compound; space group; theory; cell volume V [Å³]; number of atoms in the cell
CuGd2KSe4; Cmcm; r²SCAN+rVV10; 822.7; 32